First-principles data

Task: estimate the PBE+D4 result for ZnCdS₂ (space group R3m).
Answer: volume of the conventional unit cell (hexagonal axes, 12 atoms) 267.7 Å³

Task: estimate the r²SCAN+rVV10 result for AcCu3 (space group P-3).
Answer: volume of the conventional unit cell (8 atoms) 166.5 Å³ and volume per atom 20.81 Å³

Task: estimate the r²SCAN result for cadmium metagermanate perovskite (space group Pnma).
Answer: volume of the conventional unit cell 205.4 Å³, number of atoms in the cell 20 and volume per atom 10.27 Å³

Q: What does BEEF-vdW give for RuW₄MoTa₆ (space group Imm2)?
A: The volume of the conventional unit cell (24 atoms) is 405.4 Å³.

Task: estimate the r²SCAN result for Zn₃PtPdIrCoCr (space group P4̄m2).
Answer: volume of the conventional unit cell 216.6 Å³, number of atoms in the cell 16 and volume per atom 13.54 Å³

Q: What does r²SCAN give for Zn₂Ir₂RuMgY₃ (space group Amm2)?
A: The volume of the conventional unit cell is 347.6 Å³ and the number of formula units Z is 2.

Task: estimate the PBE0 result for SnMgLu₂O₆ (space group P2₁/c).
Answer: volume of the conventional unit cell (Z = 2) 233.0 Å³

Q: What does r²SCAN give for CuNb₇Ti₂ (space group R3̄m)?
A: The volume of the conventional unit cell (hexagonal axes) is 513.3 Å³ and the number of formula units Z is 3.

Task: estimate the GGA-PBEsol result for Eu2SnSeTe2 (space group Immm).
Answer: volume of the conventional unit cell (12 atoms) 368.8 Å³ and volume per atom 30.74 Å³

Task: estimate the SevenNet-l3i5 (machine-learned potential) result for GaScSi₂O₇ (space group C2).
Answer: volume of the conventional unit cell (22 atoms) 245.8 Å³ and volume per atom 11.17 Å³

Task: estimate the r²SCAN result for SnRh₃ (space group Fmmm).
Answer: volume of the conventional unit cell 241.6 Å³ and number of atoms in the cell 16

Task: estimate the HSEsol result for AuKTe (space group P6₃/mmc).
Answer: volume of the conventional unit cell (6 atoms) 183.4 Å³ and volume per atom 30.56 Å³

Q: What does GGA-PBEsol give for Al₅Rh₄Ir (space group P4/m)?
A: The volume of the conventional unit cell is 131.7 Å³, the number of atoms in the cell is 10 and the volume per atom is 13.17 Å³.

Q: What does r²SCAN give for Zn₄Cd₂SeTe₅ (space group P3m1)?
A: The volume of the conventional unit cell (Z = 1) is 356.3 Å³.

Task: estimate the r²SCAN+rVV10 result for InZn₂S₄ (space group R3̄m).
Answer: volume of the conventional unit cell (hexagonal axes, Z = 3) 429.2 Å³

Task: estimate the r²SCAN result for CdNa₂SiSe₃S (space group Cm).
Answer: volume of the conventional unit cell (Z = 2) 371.4 Å³

Q: What does r²SCAN give for SnAlPtIrHf₂Li₂ (space group Cc)?
A: The volume of the conventional unit cell is 513.9 Å³ and the number of atoms in the cell is 32.

Q: What does r²SCAN give for Mg₃SbAs (space group C2/m)?
A: The volume of the conventional unit cell (20 atoms) is 474.9 Å³.

Task: estimate the LDA result for ScCd₂Ge (space group P4/mmm).
Answer: volume of the conventional unit cell (Z = 1) 75.41 Å³

Q: What does GGA-PBEsol give for In4Al2B2Sb5As3 (space group Imm2)?
A: The volume of the conventional unit cell is 847.1 Å³ and the number of atoms in the cell is 32.

Q: What does r²SCAN give for Fr3Li2F5 (space group Fmm2)?
A: The volume of the conventional unit cell (Z = 4) is 823.2 Å³.

Task: estimate the r²SCAN result for AlCu₂W (space group P4/mmm).
Answer: volume of the conventional unit cell 52.35 Å³, number of atoms in the cell 4 and volume per atom 13.09 Å³

Q: What does HSE06 give for Zr₂ThO₆ (space group C2/m)?
A: The volume of the conventional unit cell is 262.8 Å³, the number of atoms in the cell is 18 and the volume per atom is 14.60 Å³.

Q: What does r²SCAN give for Pd₂KSb₂ (space group I4/mmm)?
A: The volume of the conventional unit cell (Z = 2) is 245.9 Å³.

Q: What does GGA-PBEsol give for AgTa (space group P4/mmm)?
A: The volume of the conventional unit cell is 33.72 Å³ and the number of formula units Z is 1.

Task: estimate the N12 result for GaTa₂ (space group I4/mmm).
Answer: volume of the conventional unit cell (Z = 2) 100.6 Å³ and volume per atom 16.77 Å³

Task: estimate the optB88-vdW result for YAlO3 (space group Pnma).
Answer: volume of the conventional unit cell 206.6 Å³ and number of formula units Z 4

Task: estimate the vdW-DF3-opt1 result for TaMo2S2Se4 (space group P3m1).
Answer: volume of the conventional unit cell 176.6 Å³ and number of atoms in the cell 9

Task: estimate the r²SCAN result for AgGaSeTe (space group Cm).
Answer: volume of the conventional unit cell 187.4 Å³ and number of atoms in the cell 8

Task: estimate the r²SCAN result for NiSi (space group Pmmn).
Answer: volume of the conventional unit cell 45.26 Å³ and number of formula units Z 2

Q: What does PET-MAD-S 1.6 (machine-learned potential) give for TiCdTeO₆ (space group P3̄1c)?
A: The volume of the conventional unit cell is 221.3 Å³ and the number of formula units Z is 2.

Task: estimate the GGA-PBE result for YScMgO₄ (space group Aem2).
Answer: volume of the conventional unit cell (Z = 4) 344.5 Å³ and volume per atom 12.30 Å³